DFT results

Bi2 K1 Na1 O12 Ti4 in Amm2, no. 38 by DFT-r2SCAN -> distance between the nearest titanium and oxygen atoms 1.73 Å, distance between the nearest bismuth and oxygen atoms 2.23 Å, distance between the nearest sodium and oxygen atoms 2.43 Å, distance between the nearest potassium and oxygen atoms 2.67 Å
Eu3 In2 P4 in Pnnm, no. 58 by r2SCAN+rVV10 -> bulk modulus B 54 GPa
3R-MoTe₂ in R3m, no. 160, Nb at the Mo position by r2SCAN+rVV10 with HSE06 band edges -> trap level Et − Ev (−/0) 0.08 eV, trap depth Ec − Et (−/0) 1.17 eV
I6 Mn1 Po1 in P3̄1m, no. 162 by r2SCAN+U+rVV10 -> distance between the nearest manganese and iodine atoms 2.94 Å, distance between the nearest polonium and iodine atoms 3.01 Å
Ir5 Mo1 V4(101) surface in P4/mmm, no. 123, 5.4 Å thick layer by DFT-PBEsol -> electronic DOS in a window of about ±0.2 eV centered on the Fermi energy 1.194 states/eV per atom
Hf1 Mg1 Zn4 in P6/mmm, no. 191 by DFT-r2SCAN -> resistivity–mean free path product along the worst axis 14.0 ×10⁻¹⁶ Ω m²
Ag1 S4 Sc1 Zr1 in Imma, no. 74, evaluated at temperature T = 600 K by DFT-r2SCAN -> cubic force at classical thermal amplitudes (% of harmonic) 29, percent of heat-carrying phonon scattering due to four-phonon processes 16, off-diagonal contribution to lattice thermal conductivity in percent 25
3C-SiC(100) surface, terminated by C over Si, from the bulk band edges by DFT-HSE06 -> surface electron affinity χ 4.13 eV [expt.: SiC (3C, F-43m): surface electron affinity 4 eV]
CuMg30NiO32 in P4/mmm by r2SCAN+U -> energy above the hull (EAH) 9 meV atom⁻¹, crystal density 3.81 g/cm3
Mn5 V3 in Cmmm, no. 65 by DFT-r2SCAN (remark: doubtful) -> magnetization M 1.00 Bohr magnetons per atom
Ag3 Ba2 Sn1 Zn4 in P4̄m2, no. 115 by DFT-r2SCAN -> density of states at the Fermi level 0.48 per eV per atom
1T'-MoTe₂ (001) deposited on cubic GaAs (110) by r2SCAN+rVV10 with HSE06 band edges (remark: this method failed a lab check: a barrier's change between two metals on one substrate) -> Schottky barrier height for electrons 0.85 eV, Schottky barrier height for holes 0.45 eV